Simulation summary

With r2SCAN, we obtain for VCs3O4 in #121 a lowest q = 0 optical phonon frequency ν_opt (minus sign if imaginary) of -33.59 cm-1, an average electronic part of the relative permittivity of 2.824, a long-wavelength index of refraction (isotropic average) of 1.680 and a linear birefringence (e-ray index minus o-ray index) of 0.001. Calculations on N on Se's site in Na3SiSe4 in P21/c (site 4e at 0.48 0.15 0.22) with r2SCAN+rVV10 with HSE06 band edges yield a number of unpaired electrons per defect of charge +1 of 0.00, a number of unpaired electrons per defect of charge 0 of 1 and a number of unpaired electrons per defect of charge -1 of 0.00. Calculations on SrPF7 in #2 with r2SCAN yield an energy above the ground-state hull of 0.0 meV atom⁻¹, a crystal binding energy relative to isolated atoms of 4.59 eV per atom and a calculated density of 3.56 g/cm^3. Calculations on SrTa2O6 in P4/mmm (at 600 K) with r2SCAN yield a cubic anharmonic force as a percentage of the harmonic force at classical thermal displacements of 19, a four-phonon percentage of the total scattering rate of heat-carrying phonons of 21 and a percentage contribution of tunneling to thermal conductivity of 19. Calculations on BaSrGa2 in Amm2 with r2SCAN yield a plasma energy ħω_p of 2.40 eV, a root mean square (RMS) electron velocity on the Fermi surface of 2.79 ×10⁵ m/s, a ρ0λ product of 25.4 ×10⁻¹⁶ Ω m², a minimum plasma frequency of 1.65 eV, a maximum plasma frequency of 2.94 eV and a ρλ product along the best axis of 17.2 ×10⁻¹⁶ Ω m². With HSE06, we obtain for K3B3O4(OH)4·2H2O in Cmc21 a theoretical lowest direct bandgap of 6.55 eV and a theoretical band gap with SOC of 6.52 eV. Calculations on TiCoLa2O6 in #14 (at 300 K) with r2SCAN+U yield a frequency at 50% cumulative lattice thermal conductivity of 53 cm-1 and a frequency at 90% cumulative lattice thermal conductivity of 175 cm-1. Calculations on Zn15Co2Sc2 in #166 with r2SCAN yield a mean atomic volume of 14.5 Å3/atom. With HSE06, we obtain for tetragonal AlNaH4 a theoretical lowest direct bandgap of 5.96 eV. With r2SCAN, we obtain for Sn3GaLa4 in #25 a Vzz at the Ga nucleus of -6.18 ×10²¹ V/m², a gallium electric field gradient (EFG) asymmetry parameter of 0.79, an absolute value of eQV_zz/h at the gallium nucleus of 25.5 MHz and a position of the highest-frequency peak in the gallium NQR spectrum of 14.0 MHz. With r2SCAN+U, we obtain for TiCrPdO6 in #102 a max. atomic moment of 1.77 μ_B, a μ0M of 0.25 T and an E(lowest non-FM order) − E(FM) of 2 meV per magnetic atom. Calculations on amorphous Sb14Ge12Ga8Te66 with r2SCAN+rVV10 (remark: a learned potential made the glass; its conductivities tend to be high) yield an amorphous limit of thermal conductivity (Cahill–Pohl) at 300 K of 0.26 W/m·K, a high-temperature limit of the Cahill-Pohl minimum thermal conductivity of 0.26 W/m·K, a longitudinal acoustic velocity of 2.35 km s⁻¹ and a shear-wave velocity VS of 1.29 km s⁻¹. Calculations on VAsO4F in #19 with r2SCAN+U+rVV10 yield a formation enthalpy of -2.00 eV per atom. With r2SCAN, we obtain for Fe2Pt3Co in C2/m a mean atomic volume of 13.8 Å3/atom. Calculations on Al3Fe in #63 with r2SCAN (remark: metallic, and in good metals electrons carry most of the heat) yield a K/μ of 1.35, a longitudinal acoustic velocity of 7.42 km s⁻¹, a vt of 4.53 km s⁻¹, a Debye-averaged speed of sound of 5.00 km s⁻¹, a Debye temperature (ΘD) of 617 K and a κ_min of 1.6 W/m·K. With r2SCAN, we obtain for Mg5SSeTe3 in #160 a hole effective mass (harmonic mean over directions) of 0.559 m0.